CdAuSn [P63/mmc, #194] / MACE-MPA-0 (machine-learned potential) (remark: without LO-TO splitting) / ω_max(Γ) 121 cm^-1
ScSe [Fm-3m, #225], in the LaSe lattice / DFT (PBEsol) (remark: without LO-TO splitting) / ω_max(Γ) 80 cm^-1
AgTaO3 [Cc, #9] / r2SCAN meta-GGA (remark: without LO-TO splitting) / ω_max(Γ) 828 cm^-1
TiGeO4 [Pmmm, #47] / r2SCAN meta-GGA (remark: without LO-TO splitting) / ω_max(Γ) 847 cm^-1